Calculated properties

We ran r²SCAN on CdGeO3 (#167) and found that its direction-averaged hole mass mh (harmonic mean) is 1.917 mₑ.
When C17H15N3O4S (#2) is calculated with r2SCAN+rVV10, the ΔEf is -0.11 eV per atom.
We ran r2SCAN+rVV10 on Ge2Br3F (#12) and found that its electric field gradient Vzz at F is 11.4 ×10²¹ V/m² and its quadrupole asymmetry parameter for fluorine is 0.26.
When N2S3O2 (C2/c) is calculated with B1WC, the computed minimum direct energy gap is 2.475 eV.
When the (100) surface plane of Mg4Zr5 (#139) (18.8 Å thick film) is calculated with vdW-DF3-opt1, the density of states N(E) averaged over approximately EF ± 0.2 eV is 1.193 states/eV per atom.
We ran vdW-DF-C09 on C10H6Cl2CuI4N2 (#2) and found that its magnetic moment is 0.04 μ_B/atom.
When the (021) surface plane of SnS (#63) (terminated by Sn over S) is calculated with r2SCAN+rVV10, the perpendicular relaxation of the outermost tin atoms away from the slab's central plane is -0.16 angstrom.
When BaLaAl2Ge (#63) is calculated with r²SCAN, the ε2^inter(3 eV) is 13 and the ε2^inter(5 eV) is 7.7.
When AgCr2S4 (C2/m) is calculated with r²SCAN, the minimum Cr–S interatomic distance is 2.36 angstrom and the minimum Ag–S interatomic distance is 2.59 angstrom.
When CsSrRhO3 (#12) is calculated with r²SCAN, the electric field gradient Vzz at Cs is -12.8 ×10²¹ V/m², the quadrupole asymmetry parameter for cesium is 0.38, the Cs quadrupolar coupling constant CQ (absolute value) is 1.06 MHz, the Cs NQR frequency ν_NQR (highest line) is 0.224 MHz, the electric field gradient Vzz at Sr is 2.74 ×10²¹ V/m² and the quadrupole asymmetry parameter for strontium is 0.53.
When WNi6Ir (#69) is calculated with r²SCAN, the W 5d projected DOS at the Fermi level (states/eV per W atom) is 0.47, the Ni 3d projected DOS at the Fermi level (states/eV per Ni atom) is 0.84 and the Ir 5d projected DOS at the Fermi level (states/eV per Ir atom) is 1.03.
We ran r²SCAN on Hf6C5 (#12) and found that its Fermi-level DOS including spin-orbit effects is 0.21 per eV per atom and its cohesive energy per atom with spin-orbit coupling (SOC) is 7.79 eV per atom.
We ran r²SCAN on PbFCl-type BaHCl (300 K) and found that its median MFP of heat-carrying phonons is 16 nm, its thermal-conductivity-weighted median phonon group velocity is 1.9 km s⁻¹ and its median relaxation time τ of the heat carriers is 9.2 ps.
We ran r²SCAN on SrRh2Ga2 (#70) and found that its stiffness coefficient c11 is 90.7 GPa, its stiffness coefficient c12 is 58.8 GPa, its stiffness coefficient c13 is 70.9 GPa, its stiffness coefficient c22 is 162 GPa, its stiffness coefficient c23 is 76.1 GPa and its stiffness coefficient c33 is 158 GPa.
We ran r²SCAN on Ti2CuAl3 (#166) and found that its min. optical phonon freq. at Γ (imag. as negative) is 124.0 cm⁻¹.
When Zr2PdGe2 (#12) is calculated with r²SCAN, the shear modulus μ is 66.4 GPa, the E is 173 GPa, the Poisson's ratio (μ) is 0.31, the calculated density is 8.02 g/cm^3, the inverse volume compressibility is 149 GPa and the universal anisotropy is 0.42.
We ran HSE06 on HfTiCo2B6 (#12) (under an applied pressure of 10 GPa) and found that its density of states N(E) averaged over approximately EF ± 0.4 eV is 0.125 states/eV per atom.
We ran r2SCAN with HSE06 band edges on the V(O) defect in MgAl2O4 spinel (Δμ at the growth limit of lowest defect ΔHf) (remark: further charges may be stable) and found that its defect formation energy at mid-gap is 1.03 eV.
We ran r2SCAN shifted to the HSE06 gap on Li2LaAlH8 (#2) and found that its n (λ = 589 nm, E at 31° to a) is 2.15, its principal refractive index at 589 nm (axis inclined 48° to c) is 2.28 and its refractive index n at 12° from [010] (λ = 589 nm) is 2.30.
We ran r²SCAN on SrMg3Ag9 (#12) and found that its plasma frequency ωp is 5.59 eV, its vF,rms is 8.57 ×10⁵ m/s, its ρ0 × λ is 14.1 ×10⁻¹⁶ Ω m², its ωp,min is 5.39 eV, its Drude plasma energy (maximum over directions) is 5.75 eV and its resistivity × MFP along the best axis is 13.5 ×10⁻¹⁶ Ω m².
When Mg2CoO4 (#227) is calculated with r2SCAN+U, the ΔEf is -2.06 eV per atom.
When FrGdSe2 (R-3m) is calculated with HSE06, the computed direct gap Eg^dir is 2.69 eV and the computed fundamental gap including spin–orbit effects is 2.46 eV.
We ran r2SCAN+rVV10 on the (121) surface of SnV4O12 (P-1) and found that its specific surface energy is 0.74 J/m^2.
When Sr2Pt3AuAl4 (#115) is calculated with r²SCAN, the Sr 4d projected DOS at the Fermi level (states/eV per Sr atom) is 0.52, the Pt 5d projected DOS at the Fermi level (states/eV per Pt atom) is 0.26, the Au 5d projected DOS at the Fermi level (states/eV per Au atom) is 0.10 and the Al 3p projected DOS at the Fermi level (states/eV per Al atom) is 0.56.